Calculated properties

1. Sn4IrLi (I4/mcm), mobile electrons: HSE06+SOC Seebeck coefficient at 300 K and a carrier concentration of 1e+18 cm⁻³ -21 μV K⁻¹, Seebeck coefficient at 300 K and a carrier concentration of 1e+19 cm⁻³ -21 μV K⁻¹, Seebeck coefficient at 300 K and a carrier concentration of 1e+20 cm⁻³ -25 μV K⁻¹, Seebeck coefficient at 300 K and a carrier concentration of 1e+21 cm⁻³ -23 μV K⁻¹
2. La4As2O4S5 (P1), (001) face: r2SCAN+rVV10 (remark: may be polar) γ_surf 0.60 J/m²
3. BeAc2BaS5 (I4/mcm): r²SCAN energy above hull (E_hull) 0.0 meV per atom, cohesive energy 5.33 eV/atom, density 5.70 g/cm^3, formation energy per atom including spin-orbit coupling -2.251 eV/atom
4. Ir2PdGa3 (P4/mmm): v2-sregTM DOS near E_F (about ±0.2 eV) 0.238 states/eV per atom
5. LiGeTe2 (P-1): r2SCAN+rVV10 average electron effective mass 0.34 m0
6. LaNi4Au (F-43m): r²SCAN formation energy from the elements -0.22 eV/atom
7. TiRuRhIr (Pmmm): r²SCAN second-order elastic constant C44 199 GPa, second-order elastic constant C55 196 GPa, second-order elastic constant C66 187 GPa
8. C14H15O22S4Sc3 (P-1): r2SCAN+rVV10 second-order elastic constant C45 -9.4 GPa, second-order elastic constant C46 -1.5 GPa, second-order elastic constant C56 -1.3 GPa
9. Sc5Sb2Te2 (Cmce): r²SCAN shortest Sc–Sb distance 2.90 Å, shortest Sc–Te distance 2.91 Å
10. 4H-SiC(0001) covered by ZrVSi: r2SCAN with HSE06 band edges (remark: this method failed its lab check) Schottky barrier Φ_n 1.56 eV, Schottky barrier Φ_p 1.58 eV
11. GaZn7La2 (P-4m2), neutral Zn-site vacancy (site 2 of 5), supercell of 30 atoms: HSE DOS near E_F (about ±0.4 eV) 0.475 states/eV per atom
12. CuSc2N (P4/mmm): r²SCAN formation energy from the elements -1.15 eV/atom